Calculated properties

crystal & space group & case & method & surface G0W0 ionization potential [eV] & depth of the G0W0 quasiparticle conduction band edge below the vacuum level [eV] \\
\hline
tetragonal Ga2SiTe & I-42d & (101) surface & band alignment in G0W0 (on r²SCAN's bands) & 5.33 & 3.76 \\